Calculated properties

orthorhombic SrCoO2Br [Cmcm] was studied in r2SCAN+U shifted to the HSE06 gap, where its refractive index at 589 nm (along a) equals 1.98, its refractive index at 589 nm (along b) equals 1.74 and its refractive index at 589 nm (along c) equals 2.07.

orthorhombic Hf2ZrCo2Si3 [Cmcm] was studied in r2SCAN meta-GGA, where its states at the Fermi level equals 0.52 per eV per atom.

Within r2SCAN meta-GGA, HfNiAs [Pnma] is found to have a resistivity times mean free path along worst axis of 26.4 ×10⁻¹⁶ Ω m².

Nitrogen at the oxygen position in tetragonal Bi3O2S3 [I4/mmm] (optimal growth conditions for forming the defect) was studied in r2SCAN+rVV10 with HSE06 band edges (remark: further charges may be stable), where its formation energy with Fermi level in mid gap equals 2.76 eV.

tetragonal CaIn2Bi2 [I4/mmm] was studied in r2SCAN+rVV10, where its width of hyperbolic range equals 0.00 eV and its mean interband ε2 from 800 to 2500 nm equals 27.

Within r2SCAN meta-GGA, CsLi(NH2)2 [P6222] is found to have a largest Pockels coefficient of 0.94 pm/V, a largest n3r of 4.70 pm/V and a largest n3r over the permittivity along the field of 0.41 pm/V.

Within HSE06 hybrid DFT, the complex formed by copper at an interstitial site and magnesium at the silicon position in alpha-quartz SiO2 [P3221] (remark: Mg_Si–Cu_i(0) can rearrange into a lower defect; Mg_Si–Cu_i can rearrange into a lower defect) is found to have a binding energy (positive if they attract) (Mg_Si(-1) + Cu_i(+1) → Mg_Si–Cu_i(0)) of 3.90 eV.

orthorhombic NaSrMg2F7 [Imma] was studied in HSE06 hybrid DFT, where its calculated least direct gap equals 8.89 eV and its calculated band gap with spin-orbit coupling equals 8.79 eV.